* Li6SiAs in P4/mmm: r²SCAN+rVV10 net moment 0.00 μB/atom
* BaLa2FeO5 in I4/mcm, no. 140: PBE net moment 0.44 μB/atom
* Ta2Fe in I4/mcm, no. 140: r2SCAN net moment 0.00 μB/atom
* MgTa2O6 in Cmmm: r2SCAN net moment 0.00 μB/atom
* hexagonal GaTe in P63/mmc: r²SCAN+rVV10 net moment 0.00 μB/atom
* LaRe4Al8 in I4/mmm: r2SCAN net moment 0.00 μB/atom
* CuMnS2 in I-42d, no. 122: r2SCAN net moment 1.00 μB/atom
* ZnGaSbTe in R3m, no. 160: r²SCAN+rVV10 net moment 0.00 μB/atom